Simulation summary

r2SCAN meta-GGA gives Eu₃N₂Cl (space group P6₃/mmc, hexagonal) an energy above hull of 0.0 meV/atom, a cohesive energy of 4.52 eV/atom, a states at Fermi level of 1.38 per eV per atom, an unenhanced Sommerfeld coefficient of 19.50 mJ/(mol K²) and a density of 7.41 g/cm³.

r2SCAN meta-GGA gives CeAsOSe2 (space group P21/m) an energy above hull of 15 meV/atom, a cohesive energy of 4.70 eV/atom, a states at Fermi level of 0.67 per eV per atom, an unenhanced Sommerfeld coefficient of 7.85 mJ/(mol K²) and a density of 5.80 g/cm³.